Calculated properties

We ran r²SCAN with HSE06 band edges on a Ti vacancy defect (Vac_Ti) in LN-type ZnTiO3 (in the growth that favours it most) and found that its ΔEf(q = -4) with the Fermi energy at the VBM is 12.00 eV.
We ran r²SCAN with HSE06 band edges on a Sn dopant on a Bi site (Sn_Bi) in Sr4Bi2O9 [#14] (site 2b at 0.5 0 0, in equilibrium with the phases into which the crystal would decompose) (remark: further charges may be stable) and found that its ΔEf(q = +1) with the Fermi energy at the VBM is 0.86 eV and its ΔEf(q = -1) with the Fermi energy at the VBM is 2.54 eV.
We ran r²SCAN with HSE06 band edges on Li on Cd's site in HgCdO2 [C2/m] (in equilibrium with the phases into which the crystal would decompose) (remark: further charges may be stable; The perfect crystal gains by a distortion that a defect or a carrier set off in another calculation, so it is probably unstable at 0 K, and these numbers are for the undistorted form) and found that its ΔEf(q = -1) with the Fermi energy at the VBM is 2.57 eV.
We ran r²SCAN with HSE06 band edges on O vacancy in CaTe2O5 [P21/c] (site 4e at 0.48 0.61 0.09, in the growth that favours it most) (remark: further charges may be stable) and found that its ΔEf(q = +2) with the Fermi energy at the VBM is -3.40 eV, its ΔEf(q = +1) with the Fermi energy at the VBM is -0.85 eV and its ΔEf(q = 0) with the Fermi energy at the VBM is 1.21 eV.